Simulation summary

According to GLLB-SC, RhSbSe [P2₁3] has a calculated minimum direct gap minus fundamental gap from GLLB-SC of 0.34 eV.

At the GLLB-SC level, Ba₅B₄O₁₀F₂ [C2/c] shows a calculated minimum direct gap minus fundamental gap from GLLB-SC of 0.02 eV.